## Br₆ReV (space group P4₂/m)
r²SCAN+U+rVV10 results
cell volume: 460.2 Å³
number of formula units Z: 2

## La₃Ni (space group Pnma)
DFT-r2SCAN results
unit-cell volume: 488.0 Å³
number of atoms in the cell: 16

## O₆SiSn₂Ti (space group R3m)
DFT-HSE06 results
volume of the unit cell (hexagonal axes): 335.4 Å³
number of formula units Z: 3
volume per atom: 11.18 Å³

## InLa₆Mg (space group P4/mmm)
DFT-r2SCAN results
cell volume V: 267.4 Å³
number of atoms in the cell: 8

## YCu5Te (space group P4/mmm)
DFT-PBEsol results
remark: doubtful: two programs disagree under PBEsol
unit cell volume: 118.5 Å³
number of formula units Z: 1

## Ag₃Ba₄Mg (space group Pmm2)
DFT-r2SCAN results
volume of the unit cell (8 atoms): 307.7 Å³
volume per atom: 38.46 Å³

## Al₂Lu₃Ru₄Sc₃ (space group I4/mmm)
PET-OMAD-S (machine-learned potential) results
unit cell volume: 430.5 Å³
number of formula units Z: 2

## Sn3As4 (space group I-42m)
r²SCAN+rVV10 results
volume of the unit cell (14 atoms): 385.4 Å³

## Al₂CuIr (space group Fm3̄m)
optB88-vdW results
volume of the conventional unit cell: 219.8 Å³
number of atoms in the cell: 16

## YAgTe2 (space group P212121)
N12 results
cell volume V: 452.2 Å³
number of atoms in the cell: 16
volume per atom: 28.26 Å³

## KLiTe (space group P6₃/mmc)
DFT-r2SCAN results
unit cell volume: 187.4 Å³
number of atoms in the cell: 6
volume per atom: 31.24 Å³

## Ba₃F₃N (space group P2₁/m)
DFT-PBEsol results
conventional cell volume: 310.4 Å³
number of formula units Z: 2
volume per atom: 22.17 Å³